First-principles data

* ordered ZnTe$_{0.5}$S$_{0.5}$ (P$\bar{4}$m2): HSE06 + SOC intrinsic σ/τ at 900 K 9.5e-05 ×10¹⁸ per Ω m s
* Zr2FeCo3 (R-3m), (01-15) surface: r²SCAN surface energy σ 2.29 J/m²
* PdGeTe4 (P2/m): r²SCAN+rVV10 mean Bader atomic volume of palladium 18.4 Å³, mean Bader atomic volume of germanium 18.5 Å³, mean Bader atomic volume of tellurium 29.1 Å³
* MgCu2Ga (P4/mmm), +2.4% shear strain between [100] and [001]: HSE (remark: without LO-TO splitting) ω$_{max}$(Γ) 291 cm⁻¹